Simulation summary

With r²SCAN, we obtain for FeCo6 (C2/m, no. 12) a second-order elastic constant C11 of 402 GPa, a second-order elastic constant C12 of 78.8 GPa, a second-order elastic constant C13 of 135 GPa, a second-order elastic constant C22 of 381 GPa, a second-order elastic constant C23 of 151 GPa and a second-order elastic constant C33 of 327 GPa.

With r²SCAN, we obtain for Fe4Co3Rh (P4/mmm, no. 123) a second-order elastic constant C11 of 358 GPa, a second-order elastic constant C12 of 84.2 GPa, a second-order elastic constant C13 of 155 GPa, a second-order elastic constant C33 of 295 GPa, a second-order elastic constant C44 of 138 GPa and a second-order elastic constant C66 of 68.7 GPa.

With r²SCAN, we obtain for TaRuB (Pmma, no. 51) a second-order elastic constant C44 of 216 GPa, a second-order elastic constant C55 of 195 GPa and a second-order elastic constant C66 of 204 GPa.

With r2SCAN+rVV10, we obtain for WMoTe2S2 (P-6m2) a second-order elastic constant C11 of 184 GPa, a second-order elastic constant C12 of 49.5 GPa, a second-order elastic constant C13 of 11.1 GPa, a second-order elastic constant C33 of 48.3 GPa and a second-order elastic constant C44 of 16.3 GPa.

Calculations on Zr5Rh (C2/m) with r²SCAN yield a second-order elastic constant C11 of 184 GPa, a second-order elastic constant C12 of 81.7 GPa, a second-order elastic constant C13 of 65.2 GPa, a second-order elastic constant C22 of 166 GPa, a second-order elastic constant C23 of 71.2 GPa and a second-order elastic constant C33 of 144 GPa.

Calculations on BeBrCl (Ima2, no. 46) with r2SCAN+rVV10 yield a second-order elastic constant C44 of 8.8 GPa, a second-order elastic constant C55 of 7.6 GPa and a second-order elastic constant C66 of 6.0 GPa.

Calculations on BeCN2 (Cm) with r2SCAN+rVV10 yield a second-order elastic constant C46 of -67.0 GPa.

Calculations on YHf2Zn6 (P6/mmm, no. 191) with r²SCAN yield a second-order elastic constant C11 of 213 GPa, a second-order elastic constant C12 of 48.7 GPa, a second-order elastic constant C13 of 69.0 GPa, a second-order elastic constant C33 of 146 GPa and a second-order elastic constant C44 of 67.4 GPa.

With r²SCAN, we obtain for Y5Rh4Ir (P4/mmm, no. 123) a second-order elastic constant C11 of 150 GPa, a second-order elastic constant C12 of 112 GPa, a second-order elastic constant C13 of 100 GPa, a second-order elastic constant C33 of 159 GPa, a second-order elastic constant C44 of 40.4 GPa and a second-order elastic constant C66 of 42.3 GPa.

With r²SCAN, we obtain for Ba2Gd2Si4O13 (C2/c, no. 15) a second-order elastic constant C11 of 174 GPa, a second-order elastic constant C12 of 49.7 GPa, a second-order elastic constant C13 of 58.2 GPa, a second-order elastic constant C22 of 137 GPa, a second-order elastic constant C23 of 70.3 GPa and a second-order elastic constant C33 of 149 GPa.

With r²SCAN, we obtain for SrCa5 (Pmmn, no. 59) a second-order elastic constant C44 of 3.8 GPa, a second-order elastic constant C55 of 16.7 GPa and a second-order elastic constant C66 of 15.6 GPa.

With r²SCAN, we obtain for Y5GeAs4 (I4/m) a second-order elastic constant C11 of 161 GPa, a second-order elastic constant C12 of 44.3 GPa, a second-order elastic constant C13 of 29.7 GPa, a second-order elastic constant C33 of 181 GPa, a second-order elastic constant C44 of 31.7 GPa and a second-order elastic constant C66 of 47.7 GPa.

Calculations on CaAg2GeSe4 (I222) with r2SCAN+rVV10 yield a second-order elastic constant C11 of 95.5 GPa, a second-order elastic constant C12 of 31.2 GPa, a second-order elastic constant C13 of 44.1 GPa, a second-order elastic constant C22 of 59.3 GPa, a second-order elastic constant C23 of 29.1 GPa and a second-order elastic constant C33 of 41.1 GPa.

With r²SCAN, we obtain for CaPdPt2 (R-3m, no. 166) a second-order elastic constant C11 of 250 GPa, a second-order elastic constant C12 of 112 GPa, a second-order elastic constant C13 of 94.5 GPa, a second-order elastic constant C33 of 249 GPa, a second-order elastic constant C44 of 47.6 GPa and a second-order elastic constant C14 of 9.0 GPa.

With r2SCAN+U, we obtain for Mn4(PO4)3 (Cc) a second-order elastic constant C44 of 34.2 GPa, a second-order elastic constant C55 of 35.6 GPa, a second-order elastic constant C66 of 23.5 GPa, a second-order elastic constant C15 of 0.6 GPa, a second-order elastic constant C25 of -12.1 GPa and a second-order elastic constant C35 of -0.5 GPa.

Calculations on ZrGa2 (Cmmm) with r²SCAN yield a second-order elastic constant C44 of 67.0 GPa, a second-order elastic constant C55 of 90.8 GPa and a second-order elastic constant C66 of 73.7 GPa.